Calculated properties

Q: What does DFT-r2SCAN give for SiBO3F (space group R3)?
A: The cell volume V (hexagonal axes, Z = 9) is 1521 Å³ and the volume per atom is 28.17 Å³.